Computed values

Within r2SCAN, AgAlO2 (P31m) is found to have a net magnetic moment of 0.00 μB/formula unit.

Within r²SCAN+rVV10, Cl2F4ReTl2 (C2/m, monoclinic) is found to have a magnetic moment per formula unit of 0.00 μB.

Within v2-sregTM, CoMn2Zn (P4mm, tetragonal) is found to have a magnetic moment per formula unit of 5.25 μB.

BiCdGaSe (R3m, rhombohedral) was studied in r²SCAN+D4, where its magnetic moment equals 0.00 μB per formula unit.

Ag7F9V2 (P1, triclinic) was studied in r2SCAN, where its M_tot per f.u. equals 0.01 μ_B.

Within r2SCAN, Ni3I2O12 (P-3) is found to have a net magnetic moment of 0.00 μB/formula unit.

Within r2SCAN, Ge2LuRu (Pbam, orthorhombic) is found to have a total spin moment per formula unit of 0.00 μB.

Al2NiS4 (C2/m, monoclinic) was studied in r²SCAN+rVV10, where its net moment equals 0.00 μB/formula unit.

B3O6Y (Cccm, orthorhombic) was studied in r²SCAN+rVV10, where its magnetic moment equals 0.00 μB/formula unit.

Cs3Ti12N16 (R-3m) was studied in r2SCAN, where its total spin moment per formula unit equals 0.00 μB.

Within r2SCAN, AsCuLaPZn (P3m1, trigonal) is found to have a total magnetic moment per formula unit of 0.00 μB.

Within PBE, CaO3Se (P2_13, cubic) is found to have a total magnetic moment of 0.00 μB per formula unit.